First-principles data

Compound & Space group & System & measured & Method & Remark & Result \\
\hline
Li5Cu3O6 & P1 & - & - & r2SCAN meta-GGA & - & hole effective mass along a direction 3° from [1−11] 5.1 m_0; hole effective mass along a direction 23° from [10−1] 25 m_0; effective hole mass along a direction 18 degrees from the crystallographic b axis 30 m_0 \\
Ta2Pd & P4/nmm & +2.25% shear strain between [001] and [100] & - & EAM (force field) & without LO-TO splitting & ω_max(Γ) 166 cm^-1 \\
BaIrO₆Pt & P312, no. 149 & - & - & GW (G0W0@r²SCAN) & - & VBM quasiparticle weight Z 0.69; CBM quasiparticle weight Z 0.68 \\
film of Fd-3m TiW(111) [bcc (111)] on P6₃22 barium aluminate (0001) & - & - & - & r²SCAN+rVV10 & this method failed a lab check: work of separation & ideal work of separation 2.65 J m-2 \\
Fe₂IrO₉Sr₃ & C2/m, no. 12 & - & - & HSE06 hybrid DFT & - & calculated VBM–CBM gap 1.08 eV \\
paraelectric ISSb & Pnma, no. 62 & - & - & revPBE & it relaxed far from the starting structure; from a calculation that gave no moduli & elastic tensor component C11 0.8 GPa; elastic tensor component C12 -0.1 GPa; elastic tensor component C13 0.2 GPa; elastic tensor component C33 0.7 GPa; elastic tensor component C44 0.0 GPa; elastic tensor component C66 -0.1 GPa \\
AuLaSn & P6₃mc, no. 186 & -2% (0001) biaxial strain & - & r2SCAN meta-GGA & - & lowest zone-center optical phonon frequency (negative if imaginary) 51.80 cm^-1 \\
hcp Ni & P63/mmc & +1.5% shear strain between [1-100] and [11-20] & unstrained Ni (fcc, Fm-3m): saturation moment per atom 0.606 μB (0 K) & DFT-LDA & - & net magnetic moment μ 0.60 μ_B/atom \\